Simulation summary

Q: What does r2SCAN give for lithium metal in #229 (-1.5% biaxial strain in the (111) plane)?
A: The phonon-limited resistivity at 300 K is 10 μΩ cm.
Experimentally, unstrained Li (bcc, Im-3m) has a resistivity of 8.55 μΩ cm (273 K).

Task: estimate the r2SCAN result for PdKF₃ in #221.
Answer: largest atomic moment 1.21 μB, magnetisation 0.00 T and lead of parallel spins over the best other order -370 meV per magnetic atom

Task: estimate the SevenNet-0+D3(BJ) (machine-learned potential) result for a sheet of Mg2H2O3 in P-3m1 (1 layer).
Answer: cleavage energy 0.4 J/m2

Task: estimate the PBEsol result for rock-salt NbC in Fm-3m (+1.6% biaxial strain in the (001) plane).
Answer: density of states within about 0.2 eV of the Fermi level 0.374 states/eV per atom, mean Fermi velocity 7.978 10⁵ m/s, Drude plasma energy (mean over directions) 7.433 eV, Drude plasma energy (in the basal plane) 7.404 eV, Drude plasma energy (along c) 7.490 eV and resistivity times mean free path, ρλ (mean over directions) 7.212 10⁻¹⁶ Ω m²

Task: estimate the VASP (PBEsol) result for magnesium-doped Cu₂O with a dopant concentration of 10^15 cm⁻³, annealed at 775 °C after growth at 1100 °C, an anion share of 1 and a hydrogen partial pressure of 10^−2 bar (remark: hydrogen from H2 or its compound with the anion, whichever gives it the lower chemical potential).
Answer: log10 of the holes per cm³ 20.81

Task: estimate the r2SCAN result for KSnP in P63mc.
Answer: hole mass (harmonic mean over directions) 0.455 m_e

Q: What does r2SCAN give for NaCl-type yttrium arsenide?
A: The resistivity at 300 K of a square wire 8 nm wide in r2SCAN is 132.8 μΩ cm.

Task: estimate the r2SCAN with spin-orbit coupling result for TaSeS in Cm.
Answer: mean spin splitting at the Fermi level in r2SCAN 164 meV

Task: estimate the r2SCAN+rVV10, from the Fermi surface result for TaScCN in #129.
Answer: mean plasma frequency 4.93 eV

Q: What does r2SCAN give for Pd₂Rh₄Nb₃B₆ in #1?
A: The density is 9.39 g/cm³, the cohesive energy is 6.28 eV/atom and the states at Fermi level is 0.207 per eV per atom.

Q: What does MS2 give for half-Heusler PtScSb?
A: The calculated widest gap near the Fermi level is 0.612 eV and the calculated gap between filled and empty levels is 0.612 eV.

Task: estimate the r2SCAN result for Fe2Co2Rh in R-3m.
Answer: largest atomic moment 3.07 μB, magnetisation 2.06 T, size of the spin polarisation at Fermi level 45 % and lead of parallel spins over the best other order 205 meV per magnetic atom